{"formula": "LaY14Mg", "sg": "Amm2", "xc": "r²SCAN", "largest sphere-integrated spin magnetic moment [Bohr magnetons]": 0.25}
{"formula": "Sr2Rh2Ir", "sg": "Immm", "xc": "r²SCAN", "largest sphere-integrated spin magnetic moment [Bohr magnetons]": 0.53}
{"formula": "VFeSi", "sg": "Amm2", "xc": "r²SCAN", "largest sphere-integrated spin magnetic moment [Bohr magnetons]": 2.10}
{"formula": "Co2RuZnC", "sg": "P4/mmm", "xc": "r²SCAN", "largest sphere-integrated spin magnetic moment [Bohr magnetons]": 1.26, "total energy of the lowest non-AM ordering minus that of the lowest AM ordering [meV per magnetic atom]": -157}
{"formula": "MgCo3Ru3P4", "sg": "P-6m2", "xc": "r²SCAN", "largest sphere-integrated spin magnetic moment [Bohr magnetons]": 0.63}
{"formula": "C12H12CoN2O6V2", "sg": "P-1", "xc": "r2SCAN+rVV10", "largest sphere-integrated spin magnetic moment [Bohr magnetons]": 2.45}
{"formula": "VPd3", "sg": "Pmmn", "xc": "r²SCAN", "largest sphere-integrated spin magnetic moment [Bohr magnetons]": 1.55}
{"formula": "Sr2LaRuO6", "sg": "C2/m", "xc": "r²SCAN", "largest sphere-integrated spin magnetic moment [Bohr magnetons]": 1.63}